Computed values

r²SCAN+rVV10 run on Ti(0001)–CaO(001) interface (remark: this method failed a lab check: a work of adhesion's change between two substrates) finished: interfacial work of separation = 1.47 J m⁻², W_adh (upper limit 2 × metal surface energy) = 1.47 J m⁻², wetting angle = 113 °
r²SCAN+rVV10 run on PdSi(011)/TiO2(101) (I41/amd) (remark: this method failed a lab check: work of separation) finished: interfacial work of separation = 1.29 J m⁻²
r²SCAN+rVV10 run on Pmn21 Te2SO7(010) on P42/mnm FeF2(001) finished: interfacial work of separation = 0.32 J m⁻², shortest nearest-neighbor distance across the interface = 2.07 Å, interfacial dipole shift = 1.11 eV
r²SCAN+rVV10 run on MgCl2(0001)/rhombohedral MoS2(0001) finished: interfacial work of separation = 0.218 J m⁻², shortest nearest-neighbor distance across the interface = 3.48 Å, interfacial dipole shift = -0.0389 eV